DFT results

| compound | symmetry | functional | powder SHG coefficient [pm/V] | largest second-harmonic generation d coefficient for all-parallel polarisations [pm/V] | Miller's delta [pm/V] |
|---|---|---|---|---|---|
| WNb₂Ba₄O₁₂ | R3m | r2SCAN meta-GGA | 1.40 | 3.18 | 0.030 |
| LiNbO3-type ZnGeO₃ | - | r2SCAN meta-GGA | 0.78 | 1.10 | 0.022 |
| BaSiB2Se6 | P1 | r2SCAN meta-GGA | 18.9 | 30.0 | 0.124 |